Simulation summary

Within DFT (r2SCAN), YMgGa (P-62m, hexagonal) is found to have a −ε1/ε2 at 250 nm of 0.37, a R at 250 nm of 48 % and a visible light transmittance of a film 10 nm thick of 18 %.